Calculated properties

Ti₃Ni₂Cu in No. 65 by r2SCAN meta-GGA → field gradient Vzz (Ni) -1.96 ×10²¹ V/m², field gradient's asymmetry (Ni) 0.23, quadrupole coupling size (Ni) 7.66 MHz, highest NQR line (Ni) 3.86 MHz, field gradient Vzz (Cu) -1.39 ×10²¹ V/m², field gradient's asymmetry (Cu) 0.07
WNi₂ in No. 63 by DFT (PBEsol) → lowest optical phonon at the zone centre (negative if imaginary) 129.2 cm⁻¹
CoRh₂Zn in No. 123 by DFT-LDA (remark: doubtful: it includes the strain energy of another functional's geometry) → formation energy -0.06 eV/atom
Ca₂Ag₃Zn₄ in No. 69 by r2SCAN meta-GGA → colour CIELAB (L*) 91, colour CIELAB (a*) 0.00, colour CIELAB (b*) 3, colour CIELAB (C*) 3
Pd₅Ag₂Te in No. 107, iodine replacing tellurium, substituted fraction x = 1/4 by HSE06 hybrid DFT → density of states within about 0.4 eV of the Fermi level 0.301 states/eV per atom
Hf₂SnN MAX phase, (101̄2) facet by r2SCAN meta-GGA → work function 3.86 eV
2H-WS2 in P63/mmc, interstitial Al by DD-RSH-CAM (remark: further charges may be stable) → zero phonon line (electron capture at charge +2) 1.23 eV, relaxation energy (electron capture at charge +2) 0.03 eV, emission peak if radiative (electron capture at charge +2) 1.20 eV, emission width at 300 K (electron capture at charge +2) 0.09 eV
La₄RhZn in No. 216 by r2SCAN meta-GGA → electrons outside the atoms per formula unit 0.03